Computed values

DFT (r2SCAN) gives Hf<sub>3</sub>Pd<sub>3</sub>Al<sub>2</sub> (P6<sub>3</sub>/mcm) an interband contribution to ε<sub>2</sub> at 3 eV of 12 and an interband contribution to ε<sub>2</sub> at 5 eV of 10.
DFT (r2SCAN) predicts that Sc2Au3In (P-3m1) has an interband contribution to ε<sub>2</sub> at 0.5 eV of 105, an interband contribution to ε<sub>2</sub> at 0.75 eV of 53, an interband contribution to ε<sub>2</sub> at 1 eV of 33, an interband contribution to ε<sub>2</sub> at 1.25 eV of 27, an interband contribution to ε<sub>2</sub> at 1.5 eV of 23 and an interband contribution to ε<sub>2</sub> at 2 eV of 12.
DFT (r2SCAN) gives PdAu<sub>2</sub>Ga<sub>6</sub> (Immm) an interband contribution to ε<sub>2</sub> at 0.5 eV of 46, an interband contribution to ε<sub>2</sub> at 0.75 eV of 38, an interband contribution to ε<sub>2</sub> at 1 eV of 29, an interband contribution to ε<sub>2</sub> at 1.25 eV of 20, an interband contribution to ε<sub>2</sub> at 1.5 eV of 16 and an interband contribution to ε<sub>2</sub> at 2 eV of 15.
DFT (r2SCAN) gives Rh2CrAl (Fm-3m) an interband contribution to ε<sub>2</sub> at 3 eV of 12 and an interband contribution to ε<sub>2</sub> at 5 eV of 10.